DFT results

Q: What does DFT-PBEsol give for ZnPb3S4 (C2/m)?
A: The mean Zn-site bond distance (CN = 6) is 2.627 angstrom.